Computed values

Task: estimate the OFR2 result for the zinc hafnium fluoride ZnHfF₆ (P-31c, no. 163).
Answer: electron band mass 0.57 mₑ

Task: estimate the DFT-r2SCAN result for LaCo₂Cu intermetallic (R-3m, no. 166).
Answer: orbital-resolved DOS at EF for La 5d (eV⁻¹ per La atom) 0.86, orbital-resolved DOS at EF for La 4f (eV⁻¹ per La atom) 0.054, orbital-resolved DOS at EF for Co 3d (eV⁻¹ per Co atom) 0.64 and orbital-resolved DOS at EF for Cu 3d (eV⁻¹ per Cu atom) 0.18

Q: What does r2SCAN with spin–orbit coupling give for holes in two-layer pseudowollastonite (CaSiO3) (C2/c)?
A: The Seebeck coefficient at 600 K and a carrier concentration of 1e+18 cm⁻³ is 779 μV/K, the Seebeck coefficient at 600 K and a carrier concentration of 1e+19 cm⁻³ is 581 μV/K, the Seebeck coefficient at 600 K and a carrier concentration of 1e+20 cm⁻³ is 383 μV/K and the Seebeck coefficient at 600 K and a carrier concentration of 1e+21 cm⁻³ is 186 μV/K.

Experiment gives MoB2 (phase not stated) a formation enthalpy of -23 kcal/mol (298 K).
Q: What does DFT-HSE06 give for β-MoB₂?
A: The enthalpy of formation is -0.5 eV per atom.

Task: estimate the HSE06+D3 result for CsBrF4 (Immm).
Answer: atomic volume 20 Å³/atom

Task: estimate the DFT-r2SCAN result for ordered Hf₀.₂₅Ti₀.₇₅Mn (P4/mmm, no. 123).
Answer: unscreened intraband plasma energy 5.49 eV, smallest principal value of unscreened ħω_p 5.42 eV, ħω of the lowest plasmon 17.16 eV, total solar absorptance of an opaque surface 42 %, daylight transmission at 10 nm thickness 39 % and hyperbolic window width 0.00 eV

Q: What does DFT-r2SCAN give for ScRu₅Al₄ intermetallic (P4/mmm, no. 123)?
A: The absorption cross section per particle volume (C_abs/V) for a small sphere immersed in water, 400 to 700 nm is 22 μm²/μm³ and the absorption cross section per particle volume (C_abs/V) for a small sphere immersed in water, 700 to 1350 nm is 5.0 μm²/μm³.

Q: What does DFT-r2SCAN give for the (110) surface of ZrMoO5 (C2/c)?
A: The surface energy σ is 0.5 J/m².

Q: What does DFT-r2SCAN give for Sc11Pd4Al9 (Cmmm)?
A: The DOS at the Fermi level is 0.47 per eV per atom.

Task: estimate the DFT-r2SCAN result for the copper tin iridium sulfide CuSnIrS₄ (Imma, no. 74).
Answer: stiffness coefficient c44 59.3 GPa, stiffness coefficient c55 54.6 GPa and stiffness coefficient c66 41.2 GPa

Task: estimate the DFT-r2SCAN result for Ca3Pd8Au (R3m).
Answer: ε2^inter(3 eV) 10 and ε2^inter(5 eV) 5.2

Task: estimate the DFT-r2SCAN result for ordered Ba₀.₅Ca₀.₅Al₂O₄ (Imm2, no. 44) (temp. 300 K).
Answer: median free path of the heat carriers 18 nm, thermal-conductivity-weighted median phonon group velocity 2.8 km/s and median relaxation time τ of the heat carriers 6.8 ps